First-principles data

Formula  Symmetry  System  Theory  Remark  Result
MnRhCoSi  No. 216  -3% biaxial strain in the (001) plane  r²SCAN  -  electronic DOS in a window of about ±0.2 eV centered on the Fermi energy 0.237 states/eV per atom; mean Fermi speed 6.488 10⁵ m/s; spin polarization ratio near the Fermi energy 96.21 %; largest local magnetic moment (spin contribution) 3.503 μB; orbital magnetic moment μ_L of the most magnetic species 0.017 μB; total energy per atom referenced to zero strain 20.61 meV/atom
TiVSb  No. 139  -  r²SCAN  -  magnetic moment per atom 0.00 μB per atom
MgIn2F4  No. 15  -  r²SCAN  -  volume 16.6 Å^3/atom
Sc3GeN  No. 127  -  r²SCAN  -  Re(ε) at 633 nm 4.1; imaginary part of the relative permittivity at 633 nm 9.7
C2H9MnNO7P2  No. 9  -  r2SCAN+U+rVV10  -  energy above the ground-state hull 96 meV/atom; density 2.43 g/cm^3
PbHg4S5  I4/mmm  at 0.5 GPa  r²SCAN  -  lattice parameter a 4.001 Å; lattice parameter c 27.55 Å; density 8.810 g/cm^3; average nearest-neighbour interatomic distance 2.711 Å; shortest S–neighbor distance in the first coordination shell 2.668 Å; d_max from S to its first coordination shell 2.862 Å
Fe4Co3PtNi2  P4mm  (110) surface, 8.0 Å film  SOGGA  doubtful: it includes the strain energy of another functional's geometry  E_surf 2.50 J m-2
ZnInAlTe4  No. 82  -  r2SCAN+rVV10  -  electron band mass 0.41 m_0
BaSrRhO4  No. 107  -  HSE06  -  highest Rh on-site moment magnitude within atom-centered spheres 0.52 μB; highest O on-site moment magnitude within atom-centered spheres 0.17 μB
CdNi4O8  No. 166  -  HSE06  -  calculated E_g^dir 1.39 eV
Pr3SbO7  No. 63  -  r²SCAN  -  avg. Bader charge (Pr) 2.23 e; avg. Bader charge (Sb) 3.04 e; avg. Bader charge (O) -1.39 e
Al5P3As2  C2  on the lattice of Ga5P3As2  DD-RSH-CAM  -  calculated smallest direct gap 2.700 eV
PtP2O6  No. 53  -  r²SCAN  -  Pt 5d orbital occupancy per atom 8.3; centroid of the occupied Pt 5d PDOS (E_VBM = 0) -1.24 eV; P 3p orbital occupancy per atom 1.0; centroid of the occupied P 3p PDOS (E_VBM = 0) -7.44 eV; O 2p orbital occupancy per atom 4.8; centroid of the occupied O 2p PDOS (E_VBM = 0) -5.08 eV
ZrSi2O6  No. 15  -  r²SCAN  -  calculated direct-gap volume deformation potential a_V -2.85 eV; inverse volume compressibility 99.3 GPa
GaN  -  In migration by the interstitial mechanism, wurtzite, charge +3  HSE06  In r2SCAN a form with the displaced host atom further from the guest, or the host further rearranged, lies up to 0.3 eV below the lowest compact form; this method missed its lab check  activation energy for migration in the (0 0 1) plane 1.07 eV
HgCN2  No. 14  -3% biaxial strain in the (010) plane  r2SCAN+rVV10  -  minimum optical phonon frequency ω_min at the Γ point (imaginary modes negative) 29.20 cm⁻¹
Cs4PbO4  No. 14  -  r2SCAN+rVV10  -  energy above the ground-state hull 0.0 meV/atom; atomization energy per atom 3.38 eV/atom; density 5.72 g/cm^3; energy of formation including the spin-orbit interaction -1.408 eV/atom
Mn3Fe4  No. 139  -  r²SCAN  -  logarithmic derivative of the magnetic moment with respect to volume 0.86; inverse volume compressibility 94.9 GPa
AlN  -  interstitial H diffusion, wurtzite, q=+1  r²SCAN  this method missed its lab check  activation energy for migration in the (0 0 1) plane 0.89 eV
Ti3Mn2Fe  P4/mmm  -  MACE-MPA-0 (machine-learned potential)  -  C44 63.61 GPa; ν_VRH 0.298; longitudinal acoustic velocity (polycrystalline average) 6.596 km/s; aggregate shear-wave velocity V_S 3.538 km/s; Debye temperature (elastic) 498.8 K
amorphous As43S57  -  -  r2SCAN with HSE06's shift  a learned potential made the glass; this method failed a lab check: Tauc gap, between like materials  calculated Tauc band gap 2.057 eV
Sr2Fe3O5  No. 65  no spin  r²SCAN  -  lattice parameter a 3.745 Å; b lattice parameter 18.87 Å; lattice parameter c 3.626 Å; density 5.481 g/cm^3; average nearest-neighbour interatomic distance 2.007 Å
Y2CuPdO6  No. 14  -  r²SCAN  -  energy above the ground-state hull 45 meV/atom; atomization energy per atom 5.60 eV/atom; density 6.51 g/cm^3
C12H10CdCl2N2O6  No. 14  -  r2SCAN+rVV10  -  C 2p orbital occupancy per atom 2.6; centroid of the occupied C 2p PDOS (E_VBM = 0) -5.00 eV; O 2p orbital occupancy per atom 4.9; centroid of the occupied O 2p PDOS (E_VBM = 0) -3.04 eV; Cl 3p orbital occupancy per atom 5.0; centroid of the occupied Cl 3p PDOS (E_VBM = 0) -2.72 eV
CoPtGa2  No. 123  -  r²SCAN  -  EFG asymmetry (Co) 0.00; electric field gradient V_zz at Ga 0.40 ×10²¹ V/m²; EFG asymmetry (Ga) 0.00
AsPS3  No. 46  -  r2SCAN and r2SCAN+rVV10  -  static dielectric constant ε_0 6.8
rhombohedral ScCl3(0001)/hexagonal MoS2(0001) interface  -  -  r2SCAN+rVV10 with HSE06 band edges  -  valence band offset E_v(ScCl3) − E_v(MoS2) -3.19 eV; conduction band offset E_c(ScCl3) − E_c(MoS2) 0.517 eV
MgCrB4  No. 191  -  r2SCAN + spin-orbit coupling  -  orbital moment per Cr atom (M ∥ a) -0.021 μB
MnCo3Ga4  No. 123  -  r²SCAN  -  electric field gradient V_zz at Mn 2.80 ×10²¹ V/m²; EFG asymmetry (Mn) 0.00; Mn quadrupolar coupling magnitude 22.4 MHz; highest pure quadrupole resonance frequency of manganese 6.71 MHz
HfZrVS6  No. 156  -  MACE-MPA-0+D3(BJ) (machine-learned potential)  without LO-TO splitting  maximum zone-center phonon frequency (no LO-TO splitting) 345 cm⁻¹
Ag2CdSiSe2S2  No. 5  at 300 K  r²SCAN  -  κ_L along a 0.41 W/m-K; b-axis lattice thermal conductivity 0.45 W/m-K; LTC along the c-axis 0.51 W/m-K
YCr2Si2  No. 139  -  r²SCAN  -  resistivity–mean free path product along the worst axis 25.8 ×10⁻¹⁶ Ω m²